First-principles data

Task: estimate the r²SCAN+rVV10 result for a nitrogen interstitial (N_i) in NaPrSe2 (space group R-3m) (remark: 4f moments left out).
Answer: Eb of one added N atom -2.35 eV, partial atomic volume of a single added N atom 7.2 Å3 and change in the cell's net magnetic moment due to a single nitrogen interstitial 1 μB